Calculated properties

formula  space group  functional  result
tetragonal Mg-Pd-Zn compound Mg5Pd4Zn4  #87  r²SCAN  E_above_hull 72 meV atom⁻¹; atomisation energy per atom 2.84 eV per atom; electronic DOS g(EF) 0.29 per eV per atom; band-structure Sommerfeld coefficient γ_band 9.0 mJ/(mol K²); ρ_calc 6.19 g cm⁻³
monoclinic Ag-Au-Sn compound Ag6Au3Sn  #11  r²SCAN  E_above_hull 50 meV atom⁻¹; atomisation energy per atom 3.10 eV per atom; electronic DOS g(EF) 0.28 per eV per atom; band-structure Sommerfeld coefficient γ_band 6.6 mJ/(mol K²); ρ_calc 12.51 g cm⁻³; formation energy with SOC -0.020 eV per atom
hexagonal ZnAgCuMg3Y3  #174  r²SCAN  E_above_hull 1 meV atom⁻¹; atomisation energy per atom 3.13 eV per atom; electronic DOS g(EF) 0.82 per eV per atom; band-structure Sommerfeld coefficient γ_band 17.46 mJ/(mol K²); ρ_calc 4.72 g cm⁻³
cubic V-Cr-Ru compound V6CrRu  #200  r²SCAN  E_above_hull 80 meV atom⁻¹; atomisation energy per atom 4.84 eV per atom; electronic DOS g(EF) 0.85 per eV per atom; band-structure Sommerfeld coefficient γ_band 16.00 mJ/(mol K²); ρ_calc 7.19 g cm⁻³
monoclinic In-Ga-Sn compound In5Ga2Sn4  #10  r²SCAN  E_above_hull 133 meV atom⁻¹; atomisation energy per atom 2.66 eV per atom; electronic DOS g(EF) 0.44 per eV per atom; band-structure Sommerfeld coefficient γ_band 11.4 mJ/(mol K²); ρ_calc 7.03 g cm⁻³; formation energy with SOC 0.134 eV per atom
tetragonal Sc-Ti-Ni compound ScTi4Ni5  #123  r²SCAN  E_above_hull 46 meV atom⁻¹; atomisation energy per atom 4.97 eV per atom; electronic DOS g(EF) 0.85 per eV per atom; band-structure Sommerfeld coefficient γ_band 20.1 mJ/(mol K²); ρ_calc 6.32 g cm⁻³
Sc2AsSe  R3m  r²SCAN  E_above_hull 86 meV atom⁻¹; atomisation energy per atom 5.04 eV per atom; electronic DOS g(EF) 0.64 per eV per atom; band-structure Sommerfeld coefficient γ_band 6.04 mJ/(mol K²); ρ_calc 4.87 g cm⁻³
tetragonal LaTiN2 (lanthanum titanium nitride)  #129  r²SCAN  E_above_hull 56 meV atom⁻¹; atomisation energy per atom 6.23 eV per atom; electronic DOS g(EF) 0.33 per eV per atom; band-structure Sommerfeld coefficient γ_band 3.12 mJ/(mol K²); ρ_calc 6.21 g cm⁻³